First-principles data

r2SCAN + spin-orbit coupling predicts that Ti2ON2 in P1 has a valence spin splitting of 8 meV and a conduction spin splitting of 0.00 meV. r2SCAN + spin-orbit coupling predicts that C7H4OBr2 in P21/m has a valence spin splitting of 0.00 meV, a valence spin splitting coefficient α of 0.00 eV Å, a conduction spin splitting of 0.00 meV and a conduction spin splitting coefficient α of 0.00 eV Å. r2SCAN + spin-orbit coupling predicts that BaSbSe2F in P4/nmm has a valence spin splitting of 0.00 meV, a valence spin splitting coefficient α of 0.00 eV Å, a conduction spin splitting of 0.00 meV and a conduction spin splitting coefficient α of 0.00 eV Å. r2SCAN + spin-orbit coupling predicts that Ag3Bi3ZrS8 in R-3m has a valence spin splitting of 0.00 meV, a valence spin splitting coefficient α of 0.00 eV Å, a conduction spin splitting of 0.00 meV and a conduction spin splitting coefficient α of 0.00 eV Å. r2SCAN + spin-orbit coupling gives zinc selenite (ZnSeO3) in P21/c a valence spin splitting of 0.00 meV, a valence spin splitting coefficient α of 0.00 eV Å, a conduction spin splitting of 0.00 meV and a conduction spin splitting coefficient α of 0.00 eV Å. r2SCAN + spin-orbit coupling predicts that Ba2YScS5 in Cmc21 has a valence spin splitting of 0.00 meV, a valence spin splitting coefficient α of 0.05 eV Å and a conduction spin splitting of 0.00 meV. r2SCAN + spin-orbit coupling predicts that Bi5O7F in C2/m has a valence spin splitting of 0.00 meV, a valence spin splitting coefficient α of 0.00 eV Å, a conduction spin splitting of 0.00 meV and a conduction spin splitting coefficient α of 0.00 eV Å. r2SCAN + spin-orbit coupling gives SiO2 in Pmma a valence spin splitting of 0.00 meV, a valence spin splitting coefficient α of 0.00 eV Å, a conduction spin splitting of 0.00 meV and a conduction spin splitting coefficient α of 0.00 eV Å. r2SCAN + spin-orbit coupling predicts that Bi2SnF8 in C2/m has a valence spin splitting of 0.00 meV, a valence spin splitting coefficient α of 0.00 eV Å, a conduction spin splitting of 0.00 meV and a conduction spin splitting coefficient α of 0.00 eV Å. r2SCAN + spin-orbit coupling gives RbK2YV2O8 in P-3m1 a valence spin splitting of 0.00 meV, a valence spin splitting coefficient α of 0.00 eV Å, a conduction spin splitting of 0.00 meV and a conduction spin splitting coefficient α of 0.00 eV Å. r2SCAN + spin-orbit coupling gives KAgZrSe3 in P21/m a valence spin splitting of 0.00 meV, a valence spin splitting coefficient α of 0.00 eV Å, a conduction spin splitting of 0.00 meV and a conduction spin splitting coefficient α of 0.00 eV Å. r2SCAN + spin-orbit coupling predicts that MgSeF6 in P21/c has a valence spin splitting of 0.00 meV, a valence spin splitting coefficient α of 0.00 eV Å, a conduction spin splitting of 0.00 meV and a conduction spin splitting coefficient α of 0.00 eV Å. r2SCAN + spin-orbit coupling predicts that Cs2Bi2ZnS5 in Pnma has a valence spin splitting of 0.00 meV, a valence spin splitting coefficient α of 0.00 eV Å, a conduction spin splitting of 0.00 meV and a conduction spin splitting coefficient α of 0.00 eV Å. r2SCAN + spin-orbit coupling gives K2GaSb2 in Pnma a valence spin splitting of 0.00 meV, a valence spin splitting coefficient α of 0.00 eV Å, a conduction spin splitting of 0.00 meV and a conduction spin splitting coefficient α of 0.00 eV Å. r2SCAN + spin-orbit coupling gives Li2PbGeS4 in I-42m a valence spin splitting of 0.00 meV and a conduction spin splitting of 1400 meV. r2SCAN + spin-orbit coupling predicts that LiTl3Te2S6 in C2/m has a valence spin splitting of 0.00 meV, a valence spin splitting coefficient α of 0.00 eV Å, a conduction spin splitting of 0.00 meV and a conduction spin splitting coefficient α of 0.00 eV Å. r2SCAN + spin-orbit coupling gives perovskite calcium zirconium sulfide a valence spin splitting of 0.00 meV, a valence spin splitting coefficient α of 0.00 eV Å, a conduction spin splitting of 0.00 meV and a conduction spin splitting coefficient α of 0.00 eV Å. r2SCAN + spin-orbit coupling predicts that Sn4GeSe6 in Cc has a valence spin splitting of 42 meV and a conduction spin splitting of 22 meV. r2SCAN + spin-orbit coupling predicts that brucite-type cadmium dihydroxide has a valence spin splitting of 0.00 meV, a valence spin splitting coefficient α of 0.00 eV Å, a conduction spin splitting of 0.00 meV and a conduction spin splitting coefficient α of 0.00 eV Å. r2SCAN + spin-orbit coupling predicts that Rb3KBr4 in Cmmm has a valence spin splitting of 0.00 meV, a valence spin splitting coefficient α of 0.00 eV Å, a conduction spin splitting of 0.00 meV and a conduction spin splitting coefficient α of 0.00 eV Å. r2SCAN + spin-orbit coupling gives K2SrGeCl6 in R3 a valence spin splitting of 0.00 meV, a conduction spin splitting of 28 meV and a conduction spin splitting coefficient α of 0.22 eV Å. r2SCAN + spin-orbit coupling gives C13H5F5O2 in P21 a valence spin splitting of 0.00 meV and a conduction spin splitting of 0.00 meV. r2SCAN + spin-orbit coupling gives Hg2Mo2O7 in P2/c a valence spin splitting of 0.00 meV, a valence spin splitting coefficient α of 0.00 eV Å, a conduction spin splitting of 0.00 meV and a conduction spin splitting coefficient α of 0.00 eV Å. r2SCAN + spin-orbit coupling predicts that BaReO4F in C2/m has a valence spin splitting of 0.00 meV, a valence spin splitting coefficient α of 0.00 eV Å, a conduction spin splitting of 0.00 meV and a conduction spin splitting coefficient α of 0.00 eV Å.